DFT results

With r2SCAN+SOC, we obtain for CuAgTi$_{2}$ in P4mm a volume of the unit cell (4 atoms) of 61.84 Å³.

Calculations on GaAl$_{3}$Pt$_{10}$Y$_{2}$ in Amm2 with PET-OMat-S (machine-learned potential) yield a unit cell volume of 516.4 Å³ and a number of atoms in the cell of 32.

With DFT (r2SCAN), we obtain for Rh$_{3}$SrP$_{2}$ in C2/m a volume of the conventional unit cell of 581.0 Å³, a number of formula units Z of 6 and a volume per atom of 16.14 Å³.

With PET-OMAD-S (machine-learned potential), we obtain for Be$_{2}$LiNaSb$_{2}$ in P-3m1 a unit cell volume of 116.4 Å³ and a number of formula units Z of 1.

With DFT (r2SCAN), we obtain for cubic Ag$_{2}$O in Pn-3m a unit-cell volume of 107.4 Å³ and a number of formula units Z of 2.

With DFT-PBE, we obtain for VSn2 in Fddd a cell volume (48 atoms) of 984.9 Å³.

Calculations on Cu$_{2}$SrBa$_{3}$O$_{6}$ in C2 with DFT-PBEsol (remark: doubtful: it relaxed to a cell whose proportions differ from the given one's by over 8%) yield a cell volume of 384.7 Å³, a number of formula units Z of 2 and a volume per atom of 16.03 Å³.

With DFT (r2SCAN), we obtain for Co$_{2}$Mo$_{3}$Si$_{3}$ in Cmcm a cell volume V of 411.8 Å³, a number of formula units Z of 4 and a volume per atom of 12.87 Å³.

With DFT (r2SCAN), we obtain for GaLa$_{3}$O$_{6}$ in Cmc2$_{1}$ a unit cell volume of 632.4 Å³ and a number of atoms in the cell of 40.

Calculations on In$_{4}$GaAs$_{3}$Sb$_{2}$ in R3m with PET-OMat-S (machine-learned potential) yield a volume of the unit cell (hexagonal axes) of 932.1 Å³ and a number of formula units Z of 3.

Calculations on ZrO2 in P42/nmc with BLYP yield a unit cell volume of 72.31 Å³ and a number of formula units Z of 2.

Calculations on Pt2CuZn in Fm-3m with DFT (r2SCAN) yield a unit cell volume of 219.2 Å³ and a number of formula units Z of 4.